Formula; Symmetry; System; Functional; Remark; Result; expt.
RbZn4P3; P4/mmm; -; LAK; -; "theoretical density 4.29 g/cm³; energy relative to competing phases -11 meV per atom"; -
strontium nickel iridium oxide (Sr2NiIrO6); I4/m; -; DFT (r2SCAN); -; cell volume per atom 12 Å³ per atom; -
antifluorite Rb2Te; Fm-3m; -; GW (G0W0 from PBE); -; calculated energy gap 3.4 eV; Rb2Te (phase not stated): band gap 3.3 eV
Ba5CaC12O12N12; R-3; -; r2SCAN+rVV10; -; "theoretical density 3.78 g/cm³; energy relative to competing phases 1 meV per atom; E_coh 6.12 eV atom⁻¹"; -
calcium nitride (Ca2N); R-3m; (0001) biaxial strain, ε = -0.75%; DFT-PBEsol; without LO-TO splitting; top zone-centre optical mode 417 1/cm; -
AlBNAs; R3m; -; LAK; -; average electron effective mass 0.38 m0; -
tantalum tungsten nitride (TaWN2); Imm2; -; DFT-PBE; -; "electronic DOS in a window of about ±0.2 eV centered on the Fermi energy 0.343 states/eV per atom; mean Fermi speed 5.521 10⁵ m/s"; -
calcium ruthenium hydride (Ca2RuH6); Fm-3m; -; DFT (r2SCAN); -; cell volume per atom 10 Å³ per atom; -